DFT results

Tl4HgI6 (tetrathallium mercury hexaiodide) (P4/mnc)
functional: r2SCAN+rVV10
F_vib including zero-point energy at 50 K: 6 meV/atom
F_vib including zero-point energy at 100 K: -9 meV/atom
F_vib including zero-point energy at 200 K: -56 meV/atom
F_vib including zero-point energy at 298 K: -114 meV/atom
F_vib including zero-point energy at 600 K: -339 meV/atom
F_vib including zero-point energy at 1000 K: -697 meV/atom

RhAsO4 (I41md)
functional: DFT-r2SCAN
F_vib including zero-point energy at 50 K: 79 meV/atom
F_vib including zero-point energy at 100 K: 78 meV/atom
F_vib including zero-point energy at 200 K: 72 meV/atom
F_vib including zero-point energy at 298 K: 59 meV/atom
F_vib including zero-point energy at 600 K: -14 meV/atom
F_vib including zero-point energy at 1000 K: -164 meV/atom

ZnCrTiS4 (Imma)
functional: DFT-r2SCAN
F_vib including zero-point energy at 50 K: 44 meV/atom
F_vib including zero-point energy at 100 K: 41 meV/atom
F_vib including zero-point energy at 200 K: 29 meV/atom
F_vib including zero-point energy at 298 K: 7 meV/atom
F_vib including zero-point energy at 600 K: -102 meV/atom
F_vib including zero-point energy at 1000 K: -305 meV/atom

RbTbSe2 (R-3m)
functional: r2SCAN+rVV10
F_vib including zero-point energy at 50 K: 20 meV/atom
F_vib including zero-point energy at 100 K: 14 meV/atom
F_vib including zero-point energy at 200 K: -13 meV/atom
F_vib including zero-point energy at 298 K: -52 meV/atom
F_vib including zero-point energy at 600 K: -214 meV/atom
F_vib including zero-point energy at 1000 K: -490 meV/atom

ordered inverse spinel dimagnesium titanate
functional: DFT-r2SCAN
F_vib including zero-point energy at 50 K: 75 meV/atom
F_vib including zero-point energy at 100 K: 74 meV/atom
F_vib including zero-point energy at 200 K: 69 meV/atom
F_vib including zero-point energy at 298 K: 57 meV/atom
F_vib including zero-point energy at 600 K: -13 meV/atom
F_vib including zero-point energy at 1000 K: -161 meV/atom

BaTiN2 (P4/nmm)
functional: DFT-r2SCAN
F_vib including zero-point energy at 50 K: 60 meV/atom
F_vib including zero-point energy at 100 K: 58 meV/atom
F_vib including zero-point energy at 200 K: 46 meV/atom
F_vib including zero-point energy at 298 K: 27 meV/atom
F_vib including zero-point energy at 600 K: -70 meV/atom
F_vib including zero-point energy at 1000 K: -255 meV/atom

ZnScGaO4 (Imma)
functional: DFT-r2SCAN
F_vib including zero-point energy at 50 K: 66 meV/atom
F_vib including zero-point energy at 100 K: 65 meV/atom
F_vib including zero-point energy at 200 K: 58 meV/atom
F_vib including zero-point energy at 298 K: 43 meV/atom
F_vib including zero-point energy at 600 K: -39 meV/atom
F_vib including zero-point energy at 1000 K: -203 meV/atom

Mo5As4 (I4/m)
functional: DFT-r2SCAN
F_vib including zero-point energy at 50 K: 36 meV/atom
F_vib including zero-point energy at 100 K: 34 meV/atom
F_vib including zero-point energy at 200 K: 20 meV/atom
F_vib including zero-point energy at 298 K: -5 meV/atom
F_vib including zero-point energy at 600 K: -124 meV/atom
F_vib including zero-point energy at 1000 K: -340 meV/atom

BaMo2(P2O7)2 (C2/c)
functional: r2SCAN+U
F_vib including zero-point energy at 50 K: 92 meV/atom
F_vib including zero-point energy at 100 K: 90 meV/atom
F_vib including zero-point energy at 200 K: 82 meV/atom
F_vib including zero-point energy at 298 K: 67 meV/atom
F_vib including zero-point energy at 600 K: -9 meV/atom
F_vib including zero-point energy at 1000 K: -162 meV/atom

BaCaGaF7 (P2/c)
functional: DFT-r2SCAN
F_vib including zero-point energy at 50 K: 48 meV/atom
F_vib including zero-point energy at 100 K: 45 meV/atom
F_vib including zero-point energy at 200 K: 32 meV/atom
F_vib including zero-point energy at 298 K: 10 meV/atom
F_vib including zero-point energy at 600 K: -98 meV/atom
F_vib including zero-point energy at 1000 K: -299 meV/atom

Cd2TeSe (I-42d)
functional: r2SCAN+rVV10
F_vib including zero-point energy at 50 K: 19 meV/atom
F_vib including zero-point energy at 100 K: 11 meV/atom
F_vib including zero-point energy at 200 K: -19 meV/atom
F_vib including zero-point energy at 298 K: -61 meV/atom
F_vib including zero-point energy at 600 K: -233 meV/atom
F_vib including zero-point energy at 1000 K: -521 meV/atom

Ba2Mo3O10 (C2/m)
functional: r2SCAN+U
F_vib including zero-point energy at 50 K: 64 meV/atom
F_vib including zero-point energy at 100 K: 61 meV/atom
F_vib including zero-point energy at 200 K: 50 meV/atom
F_vib including zero-point energy at 298 K: 30 meV/atom
F_vib including zero-point energy at 600 K: -65 meV/atom
F_vib including zero-point energy at 1000 K: -247 meV/atom

Cu2HgGeTe2S2 (Fmm2)
functional: DFT-r2SCAN
F_vib including zero-point energy at 50 K: 26 meV/atom
F_vib including zero-point energy at 100 K: 19 meV/atom
F_vib including zero-point energy at 200 K: -6 meV/atom
F_vib including zero-point energy at 298 K: -43 meV/atom
F_vib including zero-point energy at 600 K: -198 meV/atom
F_vib including zero-point energy at 1000 K: -463 meV/atom

YAgGe (F-43m)
functional: DFT-r2SCAN
F_vib including zero-point energy at 50 K: 24 meV/atom
F_vib including zero-point energy at 100 K: 19 meV/atom
F_vib including zero-point energy at 200 K: -5 meV/atom
F_vib including zero-point energy at 298 K: -39 meV/atom
F_vib including zero-point energy at 600 K: -190 meV/atom
F_vib including zero-point energy at 1000 K: -450 meV/atom

UGeO4 (I41/a)
functional: r2SCAN+U
F_vib including zero-point energy at 50 K: 67 meV/atom
F_vib including zero-point energy at 100 K: 66 meV/atom
F_vib including zero-point energy at 200 K: 56 meV/atom
F_vib including zero-point energy at 298 K: 39 meV/atom
F_vib including zero-point energy at 600 K: -48 meV/atom
F_vib including zero-point energy at 1000 K: -219 meV/atom

NaBa4B3N6 (Im-3m)
functional: DFT-r2SCAN
F_vib including zero-point energy at 50 K: 73 meV/atom
F_vib including zero-point energy at 100 K: 70 meV/atom
F_vib including zero-point energy at 200 K: 55 meV/atom
F_vib including zero-point energy at 298 K: 31 meV/atom
F_vib including zero-point energy at 600 K: -76 meV/atom
F_vib including zero-point energy at 1000 K: -271 meV/atom